{"compound": "La₄CaTe₅", "space_group": "I4/m, tetragonal", "method": "r2SCAN+D3(BJ)-ATM", "density of electronic states g(E) within roughly 0.4 eV on either side of the Fermi level [states/eV per atom]": 0.582}
{"compound": "Bi4SnS7", "space_group": "P-3m1", "method": "HSE06 + spin-orbit coupling", "intrinsic thermopower at 300 K [μV/K]": -513, "intrinsic thermopower at 600 K [μV/K]": -278, "intrinsic thermopower at 900 K [μV/K]": -199}
{"compound": "SnHgAg₂S₄", "space_group": "I4̄2m, tetragonal", "method": "r2SCAN+rVV10 shifted to the HSE06 gap", "long-wavelength index of refraction": 2.75, "optical dielectric constant": 7.56, "n(589 nm)": 2.79, "birefringence Δn at long wavelengths": 0.041, "birefringence (λ = 589 nm)": 0.188, "photon energy hν at the 1 per micron onset of direct absorption [eV]": 0.97}
{"compound": "PdS₂Br₆", "space_group": "P1̄, triclinic", "system": "using the PdSe₂Br₆ cell parameters", "method": "r2SCAN+D3(BJ)", "remark": "doubtful", "orientationally averaged effective hole mass (harmonic average) [mₑ]": 1.706}
{"compound": "Nb₃CuO₈", "space_group": "P2₁/c, monoclinic", "method": "HSEsol", "formation energy from the elements [eV/atom]": -2.5}
{"compound": "BiZr₆Sb", "space_group": "Pm3̄, cubic", "method": "r2SCAN", "mean net atomic charge of Zr from Bader analysis [e]": 0.54, "mean net atomic charge of Bi from Bader analysis [e]": -1.54, "mean net atomic charge of Sb from Bader analysis [e]": -1.70}
{"compound": "CoGdTeO₆", "space_group": "P3̄1c, trigonal", "method": "HSE06", "theoretical energy gap [eV]": 4.6}
{"compound": "Rh₂Y₃Ge", "space_group": "Immm, orthorhombic", "method": "r2SCAN", "theoretical density [g cm⁻³]": 7.03, "energy above the lowest-energy combination of other phases [meV/atom]": 115, "cohesion energy [eV/atom]": 5.34, "electronic DOS g(EF) [per eV per atom]": 0.56}